Calculated properties

Crystal; Symmetry; Theory; Result
cubic RuAl(100)/hexagonal MoN(10-11); -; r2SCAN+rVV10; "work of separation per unit area 4.72 J/m2; smallest cross-interface atomic separation 1.95 Å; Φ(RuAl) − Φ(MoN) 0.702 eV"
monoclinic FeAsP; P2/m, no. 10; hybrid DFT (HSE06); theoretical energy gap 1.18 eV
tetragonal Tl2HfBr5Cl; I4mm, no. 107; hybrid DFT (HSE06); "theoretical direct gap Eg^dir 4.09 eV; theoretical band gap with SOC 3.93 eV; theoretical min. direct gap (incl. SOC) 3.95 eV"
hexagonal La4FeOS6; P6_3mc, no. 186; r2SCAN shifted to the HSE06 gap; "theoretical E_onset − Eg 0.08 eV; absorption threshold for vertical transitions at α = 10 μm⁻¹ 2.75 eV; direct-transition absorption coefficient α(589 nm) 0.00 per μm; theoretical maximum power conversion efficiency of a 0.5 μm thick solar cell from direct absorption 5.9 %"